DFT results

Nb3VNi2 in Fmm2 by r2SCAN, quasi-harmonic to first order, at constant pressure, with the electrons' part, if any -> Cp(300 K) from r2SCAN 145.8 J/(mol K)
CrMn5 in Cmmm by DFT (r2SCAN) -> E_above_hull 6 meV per atom, cohesive energy of the solid 3.27 eV per atom, density of states at the Fermi level 0.54 per eV per atom, bare Sommerfeld coefficient 7.68 mJ/(mol K²), mass per unit volume 6.14 g/cm3
NbMoCo10 in R-3 by PBEsol+DMFT -> linear specific heat coefficient γ 95.47 mJ/(mol K²)
NaBi in P4/mmm by r2SCAN+rVV10 -> E_above_hull 0.0 meV per atom, cohesive energy of the solid 2.23 eV per atom, density of states at the Fermi level 0.32 per eV per atom, bare Sommerfeld coefficient 1.52 mJ/(mol K²), mass per unit volume 6.95 g/cm3, formation energy with SOC -0.392 eV per atom; vs lab value: density 6.65 g/cm³ (X-ray), formation enthalpy -15.6 kcal/mol (298 K)
Co3NiO8 in R-3m, freestanding sheet, 1 monolayer by PBEsol+DMFT -> linear specific heat coefficient γ 63.95 mJ/(mol K²)
Ni2Se in Cmcm by r2SCAN+rVV10, harmonic, at constant volume -> harmonic heat capacity at 298 K by r2SCAN 69.3 J/(mol K)
MgAuZn in P-62m by DFT (r2SCAN) -> E_above_hull 9 meV per atom, cohesive energy of the solid 2.61 eV per atom, density of states at the Fermi level 0.23 per eV per atom, bare Sommerfeld coefficient 1.65 mJ/(mol K²), mass per unit volume 8.94 g/cm3, formation energy with SOC -0.428 eV per atom
Hf2Ta2C3 in R-3m by r2SCAN, harmonic -> ratio of upper to lower edge energy of the lowest-energy phonon gap with the r2SCAN meta-GGA (taken as 1 if gapless) 2.15, zero-point energy (r2SCAN) 64.4 meV per atom, phonon entropy at 298 K calculated with r2SCAN 150.5 J/(mol K)
ZrNbTiGe2 in Cmmm by PBEsol+DMFT -> linear specific heat coefficient γ 7.775 mJ/(mol K²)
rhombohedral perovskite LaCuO3, -2% uniaxial strain parallel to [0001] by PBEsol+DMFT -> linear specific heat coefficient γ 3.685 mJ/(mol K²)
TiTaAlC in P6_3mc by PBEsol+DMFT -> linear specific heat coefficient γ 2.820 mJ/(mol K²)
Zr4Co3NiSi4 in I-42m, (001) biaxial strain, ε = +1.5% by PBEsol+DMFT -> linear specific heat coefficient γ 69.18 mJ/(mol K²)
wolframite-type indium orthoniobate (InNbO4) by DFT (r2SCAN) -> Cv(50 K) 15.0 J/(mol K), Cv(100 K) 45.0 J/(mol K), Cv(200 K) 89.4 J/(mol K), Cv(298 K) 113.4 J/(mol K), Cv(600 K) 138.0 J/(mol K), Cv(1000 K) 145.2 J/(mol K)
SrNi12B6 in R-3m by DFT (r2SCAN) -> 50 K vibrational entropy 17 J/(mol K), 100 K vibrational entropy 91 J/(mol K), 200 K vibrational entropy 266 J/(mol K), 298 K vibrational entropy 408 J/(mol K), 600 K vibrational entropy 705 J/(mol K), 1000 K vibrational entropy 939 J/(mol K)
CaPd4ZnGa2 in R-3m by DFT (r2SCAN) -> E_above_hull 108 meV per atom, cohesive energy of the solid 3.86 eV per atom, density of states at the Fermi level 0.36 per eV per atom, bare Sommerfeld coefficient 6.72 mJ/(mol K²), mass per unit volume 8.28 g/cm3
Cu(IO3)2 in P21 by harmonic phonons (r2SCAN+U+rVV10, with PBEsol+U's Born charges) -> vibrational zero-point energy at the r2SCAN+U level 63.5 meV per atom, vibrational contribution to the entropy at T = 298 K from r2SCAN with a Hubbard U correction 206.1 J/(mol K), CV at 298 K (harmonic, r²SCAN+U) 173.7 J/(mol K); vs lab value: Cu(IO3)2 (phase not stated): standard entropy 222 J/(mol K) (298.15 K)